[GGA-PBEsol] tetragonal AgPtZr in I4mm, at the lattice parameters of TiPtAg: lowest optical phonon at the zone centre (negative if imaginary) = 159.3 cm⁻¹
[r²SCAN] tetragonal CuGa₇Sr₂ in P4mm, (1 1 2) surface plane: surface energy = 0.82 J/m2
[HSE06] triclinic BrTe₃ in P-1: calculated least direct gap = 1.35 eV, calculated band gap with spin-orbit coupling = 1.13 eV, calculated least direct gap with spin-orbit coupling = 1.23 eV
[r2SCAN+rVV10] monoclinic Ga₂La₄Sn₅ in P2/m: calculated band gap = 0.00 eV
[r²SCAN] tetragonal In₈IrLa₂ in P4/mmm, (1 1 3) surface plane, 2 In termination above LaIn: outer atoms move out from slab middle (In) = -0.01 Å
[r²SCAN] Zr₀.₆₃Ti₀.₂₄Al₀.₁₃ glass (remark: a learned potential made the glass): harmonic heat capacity (500 K) = 0.337 J/(g K), harmonic heat capacity (600 K) = 0.339 J/(g K)
[r²SCAN] cubic AuCaPt₄ in F-43m, (1 0 0) surface plane, a half layer of Ca termination above 2 Pt: work function = 4.16 eV
[HSE06] amorphous Y–O (40 at.% Y and 60 at.% O), Lu on the Y site (remark: this method missed its lab check; a learned potential made the glass; only 3 of 6 sites gave a value): standard deviation over sites of the vertical level above valence band (charge +1 to 0) = 0.49 eV
[PET-MAD-S 1.6 (machine-learned potential)] tetragonal Ag₅Pt₃ in P4/mmm: bulk modulus = 120 GPa
[LDA] tetragonal PtRh₈ in I4/mmm, (1 1 0) surface plane, 11.4 Å thick film (remark: doubtful: it includes the strain energy of another functional's geometry): surface energy = 3.08 J/m2
[r2SCAN+rVV10] orthorhombic Al₂SeTe₂ in Imm2: net moment = 0.00 μB/atom
[r²SCAN] orthorhombic CoIr₂Ni₅ in Pbam: states at the Fermi level = 1.00 per eV per atom
[r2SCAN+rVV10] Nd(0001) [P6₃/mmc]/ZrO₂(110) [P2₁/c] interface: shortest distance across = 2.40 Å, interface dipole = 1.03 eV
[r²SCAN] rhombohedral La₂LuO₆Y in R3, neutral La vacancy (site 1 of 2), 30-site supercell: mean outward shift of the defect site's first shell of neighbours = 0.423 Å, largest shift of a host atom = 0.598 Å
[r²SCAN] monoclinic ordered Rb₀.₅Li₁.₅Se in C2/m: electron mass (at 17° from c) = 0.28 m_e, electron mass (at 17° from the normal to the bc plane) = 0.34 m_e, electron mass (along b) = 0.36 m_e
[r²SCAN] monoclinic CsF₆K₃Rb₂ in C2/m: mean electron mass = 0.50 m_e